Calculated properties

r2SCAN predicts that Al2InY6 in Immm, no. 71 has an elastic constant C44 of 33.2 GPa, an elastic constant C55 of 43.6 GPa and an elastic constant C66 of 44.6 GPa.
r2SCAN predicts that Cd2S3SeSn2 in R3m, no. 160 (keeping the Pb2Sn2S3Se lattice) (remark: without LO-TO splitting) has a highest optical phonon frequency at Γ of 223 cm-1.
HSE06 predicts that CdInPSe in R3m, no. 160 has a calculated energy gap of 1.34 eV.
r2SCAN gives As2Cu4Sr in R-3m, no. 166 an avg. Im ε_inter for λ from 800 to 2500 nm of 6.7.